Simulation summary

compound; space group; case; functional; result
FeNi2B; No. 62; -; PET-OMat-S (machine-learned potential); lowest zone-center optical phonon frequency (negative if imaginary) 81.15 1/cm
CsInS2; No. 166; -; PET-OMAD-S (machine-learned potential); "lowest zone-center optical phonon frequency (negative if imaginary) 55.03 1/cm; average κL at 300 K 1.783 W/(m·K); basal-plane (⊥ c) lattice thermal conductivity at T = 300 K 1.821 W/(m·K); c-axis lattice thermal conductivity at 300 K 1.707 W/(m·K); lattice thermal conductivity (κxx + κyy + κzz)/3 at 300 K with one isotope per element 1.784 W/(m·K)"
SrZrPb2O7; No. 5; -; SevenNet-l3i5 (machine-learned potential); lowest zone-center optical phonon frequency (negative if imaginary) 58.39 1/cm
Sn3Se4Te2; P-3m1; on the lattice of Pt3Se4Te2; r²SCAN+rVV10; lowest zone-center optical phonon frequency (negative if imaginary) 41.80 1/cm
Cu2Ga2Se3S; No. 5; at 4 GPa; HISS; lowest zone-center optical phonon frequency (negative if imaginary) 66.70 1/cm
Ge3Si7; No. 160; -; GGA-PBEsol; lowest zone-center optical phonon frequency (negative if imaginary) 60.68 1/cm
Cu3Sn2Pb; No. 155; on the lattice of Ir3Sn2Pb; r²SCAN; lowest zone-center optical phonon frequency (negative if imaginary) 46.92 1/cm
Mg2CuAlSe4; No. 121; -; r²SCAN; "lowest zone-center optical phonon frequency (negative if imaginary) 67.88 1/cm; average κL at 300 K 5.811 W/(m·K); basal-plane (⊥ c) lattice thermal conductivity at T = 300 K 5.767 W/(m·K); c-axis lattice thermal conductivity at 300 K 5.899 W/(m·K); lattice thermal conductivity (κxx + κyy + κzz)/3 at 300 K with one isotope per element 5.924 W/(m·K)"